Ga3AlP2As2 in Fmm2 | PET-MAD-S 1.6+D3(BJ) (machine-learned potential) | volume of the unit cell 679.1 Å³ | number of formula units Z 4
orthorhombic Ag₂IF in Cmce | r2SCAN+rVV10 | unit-cell volume (32 atoms) 664.0 Å³ | volume per atom 20.75 Å³
monoclinic LuFeAlO₄ in Cm | MACE-MPA-0 (machine-learned potential) | unit cell volume 171.0 Å³ | number of formula units Z 2
triclinic WMoO₄ in P-1 | r2SCAN meta-GGA | unit cell volume 133.0 Å³ | number of formula units Z 2
tetragonal ordered In₀.₅Al₀.₅P in P-4m2 | PET-OMat-S (machine-learned potential) | volume of the conventional unit cell 93.71 Å³ | number of atoms in the cell 4
In3TeSe3 in R-3 | r2SCAN+rVV10 | unit cell volume (hexagonal axes, Z = 6) 1242 Å³
orthorhombic MgScAg₁₀ in Imm2 | DFT (PBEsol) | cell volume (24 atoms) 409.9 Å³ | volume per atom 17.08 Å³
high-temperature BaSiO₃ | rigid-ion Morse (force field) | unit cell volume 329.2 Å³ | number of atoms in the cell 20
Pd4Pt2Si3 in Amm2 | DFT (PBEsol) | unit-cell volume (Z = 2) 253.5 Å³
Sr2LuSbO6 in C2/m | r2SCAN meta-GGA | cell volume 276.5 Å³ | number of formula units Z 2
rhombohedral NaTaO₃ in R-3c | r2SCAN meta-GGA | cell volume V (hexagonal axes) 355.0 Å³ | number of atoms in the cell 30 | volume per atom 11.83 Å³
monoclinic CaMgCl₄ in P2/m | r2SCAN+rVV10 | unit cell volume (Z = 1) 148.9 Å³
hexagonal CaAgGe in P6₃/mmc | MACE-MPA-0 (machine-learned potential) | cell volume (Z = 2) 134.8 Å³
Au | DFT (PBEsol) | cell volume 68.01 Å³ | number of atoms in the cell 4 | volume per atom 17.00 Å³
tetragonal KRh₂P₂ in I4/mmm | r2SCAN+rVV10 | volume of the conventional unit cell 195.7 Å³ | number of atoms in the cell 10 | volume per atom 19.57 Å³
Sr3Y2Ge3O12 in Ia-3d | r2SCAN meta-GGA | conventional cell volume (160 atoms) 2254 Å³ | volume per atom 14.09 Å³
orthorhombic MgCdNi₄Ga₂ in Cmmm | MACE-MPA-0 (machine-learned potential) | volume of the unit cell 216.1 Å³ | number of formula units Z 2
orthorhombic In₃BP₄ in Imm2 | GFN1-xTB (tight binding) | unit-cell volume 380.0 Å³ | number of formula units Z 2 | volume per atom 23.75 Å³
cubic MoCo₂ in Fd-3m | r2SCAN meta-GGA (remark: doubtful) | conventional cell volume 296.1 Å³ | number of formula units Z 8
HgSe in Cmcm | optB86b-vdW | cell volume V 234.6 Å³ | number of atoms in the cell 8
orthorhombic Fe₂PtPd in Pmmm | PET-OMat-S (machine-learned potential) | cell volume 55.59 Å³ | number of formula units Z 1
CuAu-ordered GaP₀.₅As₀.₅ in P-4m2 | r2SCAN meta-GGA | unit-cell volume (4 atoms) 86.00 Å³
tetragonal Ta₅Rh₄Co in P4/mmm | PET-OMat-S (machine-learned potential) | volume of the unit cell 155.8 Å³ | number of atoms in the cell 10 | volume per atom 15.58 Å³
trigonal Lu₂S₂Te in P-3m1 | optB88-vdW | unit cell volume (5 atoms) 126.4 Å³ | volume per atom 25.28 Å³